Ba4Bi2O in P21/m | r2SCAN + SOC (remark: The undoped crystal's own electrons and holes change the coefficient by 10 μV/K or more up to 10¹⁸ per cm³ at 600 K and up to 10¹⁹ at 900 K, and the second set's often at heavier doping and lower temperature too. Those values hang on the gap, and on giving electrons and holes the same relaxation time. r2SCAN usually makes a gap too narrow. HSE06 gives these bands a gap of 0.61 eV) | Seebeck coefficient S of the undoped material in its most conductive direction at room temperature: -467 uV/K | Seebeck coefficient S of the undoped material in its most conductive direction at 600 K: -279 uV/K | Seebeck coefficient S of the undoped material in its most conductive direction at 900 K: 120 uV/K | thermoelectric power of the undoped crystal along its second-best conducting axis at room temperature: 486 uV/K | thermoelectric power of the undoped crystal along its second-best conducting axis at 600 K: 220 uV/K | thermoelectric power of the undoped crystal along its second-best conducting axis at 900 K: -197 uV/K
Zr6O11 in Pmm2 | HSE06 + SOC | thermoelectric power of the undoped crystal parallel to the a axis at 600 K: 246 uV/K | thermoelectric power of the undoped crystal parallel to the a axis at 900 K: 118 uV/K | intrinsic b-axis thermopower at 600 K: -260 uV/K | intrinsic b-axis thermopower at 900 K: -121 uV/K
YbI2 in P-3m1 | r2SCAN + SOC (remark: The undoped crystal's own electrons and holes change the coefficient by 10 μV/K or more up to 10¹⁹ per cm³ at 300 K, up to 10²¹ at 600 K and up to 10²¹ at 900 K, and the second set's often at heavier doping and lower temperature too. Those values, of which some even have their sign reversed, hang on the gap, and on giving electrons and holes the same relaxation time. r2SCAN usually makes a gap too narrow. HSE06 gives these bands a gap of 2.43 eV; The holes are so heavy that they may hop rather than move in bands, which the calculation assumes) | thermoelectric power of the undoped crystal parallel to the a axis at room temperature: -622 uV/K | thermoelectric power of the undoped crystal parallel to the a axis at 600 K: -331 uV/K | thermoelectric power of the undoped crystal parallel to the a axis at 900 K: -246 uV/K | c-axis Seebeck coefficient αc (undoped, T = 300 K): -619 uV/K | c-axis Seebeck coefficient αc (undoped, T = 600 K): -292 uV/K | c-axis Seebeck coefficient αc (undoped, T = 900 K): -184 uV/K
Cd3HgS4 in P-43m | r2SCAN + SOC (remark: The undoped crystal's own electrons and holes change the coefficient by 10 μV/K or more up to 10¹⁸ per cm³ at 900 K, and the second set's often at heavier doping and lower temperature too. Those values hang on the gap, and on giving electrons and holes the same relaxation time. r2SCAN usually makes a gap too narrow. HSE06 gives these bands a gap of 1.65 eV) | Seebeck coefficient at zero doping and T = 600 K: -614 uV/K | Seebeck coefficient at zero doping and T = 900 K: -381 uV/K
Ga3Ru in P42/mnm | r2SCAN + SOC (remark: The undoped crystal's own electrons and holes change the coefficient by 10 μV/K or more up to 10¹⁸ per cm³ at 600 K and up to 10¹⁹ at 900 K, and the second set's often at heavier doping and lower temperature too. Those values hang on the gap, and on giving electrons and holes the same relaxation time. HSE06 gives these bands a gap of 0.80 eV) | Seebeck coefficient at zero doping and T = 300 K: 447 uV/K | Seebeck coefficient at zero doping and T = 600 K: 311 uV/K | Seebeck coefficient at zero doping and T = 900 K: 236 uV/K
HgZnSe2 in Pmn21 | r2SCAN + SOC (remark: The undoped crystal's own electrons and holes change the coefficient by 10 μV/K or more up to 10¹⁸ per cm³ at 600 K and up to 10¹⁹ at 900 K, and the second set's often at heavier doping and lower temperature too. Those values, of which some even have their sign reversed, hang on the gap, and on giving electrons and holes the same relaxation time. r2SCAN usually makes a gap too narrow. HSE06 gives these bands a gap of 0.81 eV) | Seebeck coefficient at zero doping and T = 300 K: -374 uV/K | Seebeck coefficient at zero doping and T = 600 K: -214 uV/K | Seebeck coefficient at zero doping and T = 900 K: -160 uV/K
V2PdO6 in C2/c | HSE06 + SOC | Seebeck coefficient S of the undoped material in its most conductive direction at 900 K: 608 uV/K | thermoelectric power of the undoped crystal along its second-best conducting axis at 900 K: -170 uV/K | Seebeck coefficient S of the undoped material at 900 K along the principal axis of lowest conductivity: -333 uV/K
SrCdBi2 in I4/mmm | HSE06 + SOC | Seebeck coefficient at zero doping and T = 300 K: -107 uV/K | Seebeck coefficient at zero doping and T = 600 K: -91 uV/K | Seebeck coefficient at zero doping and T = 900 K: -80 uV/K
Al8SbAs7 in F-43m | r2SCAN + SOC | Seebeck coefficient at zero doping and T = 600 K: -306 uV/K | Seebeck coefficient at zero doping and T = 900 K: -196 uV/K
Pd2CaF6 in C2/c | r2SCAN + SOC (remark: The undoped crystal's own electrons and holes change the coefficient by 10 μV/K or more up to 10¹⁹ per cm³ at 900 K, and the second set's often at heavier doping and lower temperature too. Those values hang on the gap, and on giving electrons and holes the same relaxation time. r2SCAN usually makes a gap too narrow. HSE06 gives these bands a gap of 2.71 eV) | Seebeck coefficient S of the undoped material in its most conductive direction at 600 K: -289 uV/K | Seebeck coefficient S of the undoped material in its most conductive direction at 900 K: -216 uV/K | thermoelectric power of the undoped crystal along its second-best conducting axis at 600 K: 799 uV/K | thermoelectric power of the undoped crystal along its second-best conducting axis at 900 K: 568 uV/K | Seebeck coefficient S of the undoped material at 600 K along the principal axis of lowest conductivity: -916 uV/K | Seebeck coefficient S of the undoped material at 900 K along the principal axis of lowest conductivity: -635 uV/K
PdCs2I2Br4 in I4/mmm | r2SCAN + SOC (remark: The undoped crystal's own electrons and holes change the coefficient by 10 μV/K or more up to 10¹⁹ per cm³ at 600 K and up to 10²⁰ at 900 K, and the second set's often at heavier doping and lower temperature too. Those values, of which some even have their sign reversed, hang on the gap, and on giving electrons and holes the same relaxation time. r2SCAN usually makes a gap too narrow. HSE06 gives these bands a gap of 1.02 eV) | Seebeck coefficient at zero doping and T = 300 K: -633 uV/K | Seebeck coefficient at zero doping and T = 600 K: -396 uV/K | Seebeck coefficient at zero doping and T = 900 K: -313 uV/K
Ba3Bi2O6 in I4/mmm | HSE06 + SOC | thermoelectric power of the undoped crystal parallel to the a axis at 600 K: 384 uV/K | thermoelectric power of the undoped crystal parallel to the a axis at 900 K: 273 uV/K
Cu2O3 in Fdd2 | r2SCAN + SOC (remark: The undoped crystal's own electrons and holes change the coefficient by 10 μV/K or more up to 10¹⁸ per cm³ at 300 K, up to 10²⁰ at 600 K and up to 10²¹ at 900 K, and the second set's often at heavier doping and lower temperature too. Those values, of which some even have their sign reversed, hang on the gap, and on giving electrons and holes the same relaxation time. r2SCAN usually makes a gap too narrow. HSE06 gives these bands a gap of 1.52 eV; The holes are so heavy that they may hop rather than move in bands, which the calculation assumes) | Seebeck coefficient at zero doping and T = 300 K: -547 uV/K | Seebeck coefficient at zero doping and T = 600 K: -316 uV/K | Seebeck coefficient at zero doping and T = 900 K: -237 uV/K
WCu2Se4 in P-42m | HSE06 + SOC | thermoelectric power of the undoped crystal parallel to the a axis at 900 K: 256 uV/K | c-axis Seebeck coefficient αc (undoped, T = 900 K): -268 uV/K
In4Te3 in Pnnm | r2SCAN + SOC (remark: The undoped crystal's own electrons and holes change the coefficient by 10 μV/K or more up to 10¹⁸ per cm³ at 600 K and up to 10¹⁹ at 900 K, and the second set's often at heavier doping and lower temperature too. Those values, of which some even have their sign reversed, hang on the gap, and on giving electrons and holes the same relaxation time. r2SCAN usually makes a gap too narrow. HSE06 gives these bands a gap of 0.44 eV) | thermoelectric power of the undoped crystal parallel to the a axis at room temperature: -363 uV/K | thermoelectric power of the undoped crystal parallel to the a axis at 600 K: -288 uV/K | thermoelectric power of the undoped crystal parallel to the a axis at 900 K: -273 uV/K | intrinsic b-axis thermopower at room temperature: 242 uV/K | intrinsic b-axis thermopower at 600 K: 84 uV/K
GaMgAgTe3 in Cm | HSE06 + SOC | Seebeck coefficient at zero doping and T = 600 K: -326 uV/K | Seebeck coefficient at zero doping and T = 900 K: -226 uV/K